Computed values

monoclinic SnO5S (space group C2/c, #15), at 300 K; r2SCAN; C_V: 2.06 MJ/(m³ K)
monoclinic Cu3GeO10P2 (space group P21/m, #11), at 600 K; r2SCAN; C_V: 3.24 MJ/(m³ K)
trigonal RbMoS2O8 (space group P-3, #147), at 300 K; r2SCAN+U; C_V: 1.86 MJ/(m³ K)
rhombohedral SrBa2B6O12 (space group R-3c, #167), at 300 K; r2SCAN; C_V: 1.90 MJ/(m³ K)
orthorhombic SrB2O4 (strontium metaborate) (space group Pbcn, #60), at 300 K; r2SCAN; C_V: 2.04 MJ/(m³ K)
monoclinic Y4MgS7 (yttrium magnesium sulfide) (space group Cm, #8), at 300 K; r2SCAN; C_V: 1.72 MJ/(m³ K); cubic anharmonicity of the forces at classical thermal amplitudes as a percentage of the harmonic term: 18
tetragonal MgCN2 (magnesium carbodiimide) (space group I-42d, #122), at 300 K; r2SCAN; C_V: 1.91 MJ/(m³ K)